DFT results

r²SCAN gives LiAgGeO2 (Cm) a cell volume of 1688 Å³ and a number of formula units Z of 30.
PBEsol gives BaUO2Br6 (P1) a volume of the unit cell (10 atoms) of 324.0 Å³ and a volume per atom of 32.40 Å³.
PBEsol gives Mg4Bi (P-3m1) a volume of the unit cell of 122.7 Å³ and a number of formula units Z of 1.
PET-OMat-S (machine-learned potential) gives IrCuNi2Al4 (R-3m) a unit cell volume (hexagonal axes) of 307.8 Å³, a number of atoms in the cell of 24 and a volume per atom of 12.82 Å³.